At the LDA level, Sc₃As₂S (space group #71) (-3% biaxial strain in the (100) plane, other dimensions held) (remark: doubtful: the average over energy may be far from the value at the Fermi level itself, and can even change the other way) shows a DOS within ~0.2 eV of EF of 0.278 states/eV per atom.
At the HSE03+SOC level, Ta4RhCu (space group Cmmm) shows a DOS within ~0.2 eV of EF of 0.745 states/eV per atom.
According to HSE, intermetallic TiAg₂In (space group #10) (on the lattice of ZrAg2In) has a DOS within ~0.2 eV of EF of 0.515 states/eV per atom and an average band velocity magnitude at EF of 4.468 10⁵ m/s.
According to BLYP, intermetallic Rh₃CuAl₄ (space group #123) has a DOS within ~0.2 eV of EF of 0.229 states/eV per atom.
According to r²SCAN, Ti₂AlN MAX phase (+1% biaxial strain in the (0001) plane) has a DOS within ~0.2 eV of EF of 0.455 states/eV per atom, an E_strain of 2.755 meV atom⁻¹ and a mean biaxial stress (tension positive) of 3.417 GPa.
According to GGA-PBEsol, intermetallic Mn₂Pt₃Al (space group #99) (on the lattice of Mn2Au3Al) has a DOS within ~0.2 eV of EF of 0.616 states/eV per atom, a spin polarization P close to the Fermi level of 27.52 % and a highest spin moment of any atom of 3.624 μ_B.
According to HSE, BaLaNi2Sb2 (space group P-3m1) has a DOS within ~0.2 eV of EF of 0.271 states/eV per atom.
According to LDA, TiTe₂ (titanium telluride) (space group #186) has a DOS within ~0.2 eV of EF of 0.534 states/eV per atom.
At the GGA-PBEsol level, a (010) slab of Ti₄Fe₂As₃ (titanium iron arsenide) (space group #38) (5.5 Å film) shows a DOS within ~0.2 eV of EF of 1.177 states/eV per atom, a spin polarization P close to the Fermi level of -5.80 % and a highest spin moment of any atom of 2.123 μ_B.
According to r²SCAN, a (010)-cut slab of Sc₆SiSe₅ (about 12 Å thick ({110} on the underlying cubic axes), with Al for the outermost Sc) has a DOS within ~0.2 eV of EF of 0.319 states/eV per atom.
At the r²SCAN level, TiMoGe₂Si₂ (space group #38) (-1% uniaxial strain along [001]) shows a DOS within ~0.2 eV of EF of 0.390 states/eV per atom, an E_strain of 1.527 meV atom⁻¹ and a σ (uniaxial, tension positive) of -3.318 GPa.
At the GGA-PBEsol level, intermetallic Ir₄AgGa₃ (space group #123) (remark: doubtful) shows a DOS within ~0.2 eV of EF of 0.362 states/eV per atom.
At the LDA level, VNi (space group P4/nmm) shows a DOS within ~0.2 eV of EF of 0.858 states/eV per atom and an average band velocity magnitude at EF of 2.716 10⁵ m/s.
At the TM level, CuSnOS (space group #129) (on the lattice of CuGeOS) shows a DOS within ~0.2 eV of EF of 0.394 states/eV per atom.
At the HSE level, ScAsTe (space group P4/nmm) shows a DOS within ~0.2 eV of EF of 0.311 states/eV per atom.
At the optPBE-vdW level, Nb₂Mo₂CN₃ (space group #156) shows a DOS within ~0.2 eV of EF of 0.273 states/eV per atom.
According to r²SCAN, Ti₂Se (titanium selenide) (space group #129) has a DOS within ~0.2 eV of EF of 0.870 states/eV per atom, an unscreened plasma energy averaged over polarisation directions of 2.606 eV, an unscreened plasma energy in the basal plane of 3.138 eV, an unscreened plasma frequency along c of 0.818 eV, a product of resistivity and electron mean free path, averaged over directions of 22.79 10⁻¹⁶ Ω m² and a basal-plane resistivity scaling figure of merit (ρ0λ) of 15.70 10⁻¹⁶ Ω m².
According to GGA-PBEsol, intermetallic Ba₂CuZn (space group #160) has a DOS within ~0.2 eV of EF of 0.830 states/eV per atom and an average band velocity magnitude at EF of 3.946 10⁵ m/s.
At the LDA level, Zr4NiCu (space group I422) shows a DOS within ~0.2 eV of EF of 1.099 states/eV per atom.
At the GGA-PBEsol level, RaCr2Bi2 (space group I4/mmm) (+2% biaxial strain in the (110) plane, other dimensions held) shows a DOS within ~0.2 eV of EF of 0.629 states/eV per atom, a highest spin moment of any atom of 3.510 μ_B, an E_strain of 5.930 meV atom⁻¹ and a mean biaxial stress (tension positive) of 1.712 GPa.
According to BEEF-vdW, the (100) surface of SrMg2InSn (space group I4mm) (4.7 Å film) has a DOS within ~0.2 eV of EF of 0.560 states/eV per atom.
According to WC, Cu₃Si (copper silicide) (space group #139) has a DOS within ~0.2 eV of EF of 0.241 states/eV per atom and an average band velocity magnitude at EF of 8.822 10⁵ m/s.
According to r2SCAN+SOC, the (0001) surface of TaW2Mo2 (space group R-3m) (9.1 Å film) has a DOS within ~0.2 eV of EF of 0.769 states/eV per atom.
At the optB88-vdW level, Pb₂CdSnTe₄ (lead cadmium tin telluride) (space group #99) (-2.4% biaxial strain in the (110) plane) shows a DOS within ~0.2 eV of EF of 0.117 states/eV per atom, an E_strain of 13.99 meV atom⁻¹ and a mean biaxial stress (tension positive) of -2.921 GPa.